Simulation summary

* BiZnPTe (space group R-3m), -0.5% biaxial strain in the (0001) plane: HSE06+D3 theoretical min. direct gap 1.035 eV
* rooseveltite (BiAsO₄), N(O) defect, site 4e at 0.36 0.6 0.03, in the growth that favours it most: r2SCAN with HSE06 band edges defect formation energy of the +1 charge state for E_F at the valence band edge 2.70 eV, defect formation energy of the 0 charge state for E_F at the valence band edge 3.71 eV, defect formation energy of the -1 charge state for E_F at the valence band edge 5.28 eV
* Ca3Mg4Zn4 (space group Immm): r2SCAN Drude plasma frequency 4.92 eV, root-mean-square Fermi velocity 6.14 ×10⁵ m/s, λ × ρ_0 13.6 ×10⁻¹⁶ Ω m², smallest principal plasma frequency 3.96 eV, largest intraband plasma frequency 5.54 eV, best-axis ρλ 11.2 ×10⁻¹⁶ Ω m²
* ordered Sc₀.₂₅Ga₀.₇₅N (space group Cm), V(N) defect, site 2a at 0.06 0 0.71: DD-RSH-CAM (remark: further charges may be stable) 0–0 transition energy for electron capture starting from charge state +2 2.50 eV, lattice reorganization energy λ (e⁻ capture, initial q = +2) 0.85 eV, ⟨ħω⟩ (e⁻ capture, initial q = +2) 43 meV, lower bound on the Huang–Rhys factor S for electron capture in charge state +2 19.8, classical energy barrier to non-radiative electron capture by the defect in charge state +2 0.80 eV, emission maximum assuming radiative electron capture by a center of charge +2 1.65 eV